We ran rev-vdW-DF2 on lithium thiogermanate (space group Pnma) and found that its unit-cell volume is 667.1 Å³ and its number of atoms in the cell is 36. When Co3Ni2Al5 (space group P4/mmm) is calculated with DFT-PBEsol, the unit-cell volume is 114.4 Å³ and the number of formula units Z is 1. When La3ZnO4 (space group P-43m) is calculated with DFT-r2SCAN, the unit-cell volume (Z = 1) is 180.0 Å³. When AgInSiS₄ (space group I-4) is calculated with mBEEF, the unit-cell volume is 331.1 Å³, the number of atoms in the cell is 14 and the volume per atom is 23.65 Å³. We ran DFT-r2SCAN on C15 ThRu₂ and found that its unit-cell volume is 445.7 Å³ and its number of formula units Z is 8. When WMoRh₂ (space group I4/mmm) is calculated with LAK, the unit-cell volume is 121.4 Å³ and the number of atoms in the cell is 8. When BaSr₂Hf₃O₉ (space group P4/mmm) is calculated with DFT-PBEsol, the unit-cell volume (15 atoms) is 208.7 Å³. When InScB₂N₄ (space group I-42m) is calculated with PET-OMAD-S (machine-learned potential), the unit-cell volume is 153.8 Å³ and the number of formula units Z is 2.